Computed values

With r²SCAN+D3(BJ), we obtain for monoclinic C10H8Br2Fe (P21, no. 4) a unit cell volume (42 atoms) of 480.5 Å³ and a volume per atom of 11.44 Å³.
Calculations on Co3AlSi5 (Imm2) with r2SCAN yield a unit-cell volume (Z = 2) of 231.5 Å³.